Computed values

When tetragonal Ba3BN3 in P4/mmm, No. 123 is calculated with HSE06, the calculated band gap is 1.38 eV.